V14MoAu (P4/mmm); r2SCAN; magnetic moment per atom 0.0 Bohr magnetons per atom
Hf3TaCN3 (P4/mmm); BEEF-vdW; cell volume per atom 12 Å^3/atom
Mg₃RhAl₃Si₂ (P6̄2m, #189); r2SCAN; electrical resistivity at 300 K 18 uOhm cm
RePOCl₈ (Pnma, #62); r2SCAN+rVV10; μ0M 0.086 T
PbSe(111) [Fm3̄m]/Ga₂O₃(0001) [R3̄c]; r2SCAN+rVV10 with HSE06 band edges; VBO (PbSe − Ga₂O₃) 3.54 eV
YNiBC (P4/nmm), (100) surface, ending in YNiBC over YNiBC; r2SCAN; tensile surface stress τ averaged over in-plane directions 0.2 N/m
silicon lanthanum aluminum oxynitride glass (Si₀.₈₃La₀.₁Al₀.₀₇O₀.₅₅₅N₀.₉₀₆); r2SCAN+rVV10 (remark: a learned potential made the glass; this method failed its lab check; its conductivities tend to be low); κAF(300 K) 1.04 W/m·K; α(300 K) 0.515 mm²/s
(C₄N₂S₆F₄)(AsF₆)₂ (P1̄, #2); r2SCAN+rVV10; energy above the hull (EAH) 122 meV/atom; cohesive energy 3.98 eV per atom; mass per unit volume 2.91 g/cm3
Y2Ir4Ga3Ge (P-4m2); r2SCAN; density of states at the Fermi level with spin-orbit coupling 0.47 per eV per atom
Rb₂PbZn₂S₄ (C2/m, #12); r2SCAN+rVV10 shifted to the HSE06 gap; long-wavelength refractive index 2.31; optical dielectric constant 5.34; refractive index at a wavelength of 589 nm 2.45; long-wavelength refractive-index anisotropy 0.102; double refraction for 589 nm light 0.124; direct absorption onset at α = 1 μm⁻¹ 3.10 eV
AuInCr₄S₈ (311) (F4̄3m, #216), top layer a half layer of S, then S, S and In, from the bulk band edges; HSE06; E_vac − E_CBM 4.8 eV
Co2NiPt6 (Fmmm); r2SCAN; size of the spin moment per cobalt atom with spin-orbit interaction included 2.27 Bohr magnetons; size of the spin moment per nickel atom with spin-orbit interaction included 1.04 Bohr magnetons; size of the spin moment per platinum atom with spin-orbit interaction included 0.34 Bohr magnetons; total ms (with SOC) 7.26 μB per formula unit
CaAu4Hg2 (I4/mmm); PET-OMAD-S (machine-learned potential); isotropic shear modulus μ (Hill approximation) 16.44 GPa; VRH-averaged elastic modulus E 46.67 GPa; elastic constant C11 128.8 GPa; elastic constant C12 79.19 GPa; elastic constant C13 73.70 GPa; elastic constant C33 158.8 GPa
Sr₈AuSb₅ (I4̄, #82); r2SCAN+rVV10 shifted to the HSE06 gap; no(589 nm) 3.64; real part of the refractive index for E ∥ c at 589 nm 3.71
Fe₂Ni₃Pt₂ (C2/m, #12); HSE06; theoretical bandgap energy 0.0 eV
MgHgNiF6 (P-31c); r2SCAN+U; me* 0.57 mₑ